Computed values

r²SCAN+U run on VSb4O12 (P1) finished: Curie Weiss temperature = 3.9 K
r2SCAN meta-GGA run on Bi2Ru2O7 (Fd-3m) finished: Curie Weiss temperature = -478 K
r²SCAN+U run on Ca3Cr3(PO4)4 (P-1) finished: Curie Weiss temperature = -55 K
r2SCAN meta-GGA run on RaLaZnRuO6 (Cm) finished: Curie Weiss temperature = -134 K
r²SCAN+rVV10 run on MnTa2S6 (P-1) finished: Curie Weiss temperature = -69 K
r²SCAN+U run on Fe3(P2O7)2 (P1) (remark: Some of its fitted couplings may be false, so none of these values can be relied on) finished: Curie Weiss temperature = -43 K
r²SCAN+U run on Ti4O7 (P1) finished: Curie Weiss temperature = 30 K; vs experimental value: Ti4O7 (P-1): Curie-Weiss temperature -28.84 K (single crystal, Curie-Weiss fit with temperature-independent term, above the transition up to 500 K, magnetic susceptibility)
r2SCAN meta-GGA run on Ni2Cu3 (R-3m) finished: Curie Weiss temperature = 153 K